Compound  Symmetry  Method  Calculated onset above band gap [eV]  Onset of direct absorption at 10 per μm [eV]  Direct absorption at 589 nm [per μm]  Efficiency of an ideal solar cell 0.5 μm thick by direct absorption [%]
Br$_8$Li$_5$Mn  No. 65  r2SCAN+U shifted to the HSE06 gap  0.44  1.82  13  23.4